First-principles data

manganese gallium nitride (Mn$_3$GaN) (space group Pm-3m, No. 221); r2SCAN, by a search for non-collinear orders; M$_{tot}$ (noncollinear) 0.00 μB per formula unit